{"formula": "epsilon-VPO5", "sg": "Cc", "xc": "GGA-PBEsol", "cell volume [Å³]": 327.9, "number of formula units Z": 4, "volume per atom [Å³]": 11.71}
{"formula": "TiVCl6 (titanium vanadium chloride)", "sg": "Fdd2", "xc": "GGA-PBE", "cell volume [Å³]": 1615, "number of atoms in the cell": 64}
{"formula": "In2BiSb3 (indium bismuth antimonide)", "sg": "P-6m2", "xc": "PET-OMat-S (machine-learned potential)", "cell volume [Å³]": 177.6, "number of atoms in the cell": 6}
{"formula": "ScTi2B6", "sg": "P6/mmm", "xc": "r²SCAN", "cell volume [Å³]": 161.8, "number of formula units Z": 2}
{"formula": "Li2InGaO4 (lithium indium gallium oxide)", "sg": "C2/m", "xc": "GGA-PBEsol", "cell volume [Å³]": 159.0, "number of atoms in the cell": 16}
{"formula": "NbMo5PtAl intermetallic", "sg": "Pmm2", "xc": "optB88-vdW", "cell volume [Å³]": 127.4, "number of atoms in the cell": 8}
{"formula": "Ag4FCl3", "sg": "P4/mmm", "xc": "GGA-PBEsol", "cell volume (Z = 1) [Å³]": 150.7}
{"formula": "Li2CdPbO4 (lithium cadmium lead oxide)", "sg": "P2/m", "xc": "r²SCAN", "cell volume [Å³]": 92.92, "number of atoms in the cell": 8, "volume per atom [Å³]": 11.61}
{"formula": "LuCuS2", "sg": "P-421m", "xc": "PET-OMAD-S (machine-learned potential)", "cell volume [Å³]": 150.0, "number of formula units Z": 2, "volume per atom [Å³]": 18.75}
{"formula": "BeHgS2 (beryllium mercury sulfide)", "sg": "P4/mmm", "xc": "PET-MAD-S 1.6 (machine-learned potential)", "cell volume [Å³]": 70.13, "number of atoms in the cell": 4, "volume per atom [Å³]": 17.53}
{"formula": "LaYSiS5", "sg": "P21/c", "xc": "r2SCAN+rVV10", "cell volume (Z = 4) [Å³]": 678.1}
{"formula": "Mg4La4ZnCd3In4", "sg": "P-43m", "xc": "r2SCAN+D3(BJ)+SOC", "cell volume (16 atoms) [Å³]": 402.2}
{"formula": "ordered Mg0.25Zn0.75O", "sg": "Cm", "xc": "GGA-PBEsol", "cell volume (16 atoms) [Å³]": 189.0}
{"formula": "Mg3Au2In intermetallic", "sg": "Pmc21", "xc": "r²SCAN", "cell volume (Z = 2) [Å³]": 235.0}
{"formula": "ZrTi3Si3Ge", "sg": "Pm", "xc": "r²SCAN", "cell volume [Å³]": 126.6, "number of atoms in the cell": 8}
{"formula": "Cr2Pt4NiPd", "sg": "I4/mmm", "xc": "SevenNet-l3i5 (machine-learned potential)", "cell volume [Å³]": 229.6, "number of formula units Z": 2}